DFT results

compound, space group, case, method, remark, formation energy with Fermi level in mid gap [eV]
Dy3CuGeSe7, P63, "Mg on Cu's site, in the growth that favours it most", r2SCAN with HSE06 band edges, -, 0.78
monoclinic ordered In₀.₁₂₅Al₀.₈₇₅N, "Cm, no. 8", "Sn_In, host decomposition products as atomic reservoirs", r2SCAN with HSE06 band edges, further charges may be stable, 0.05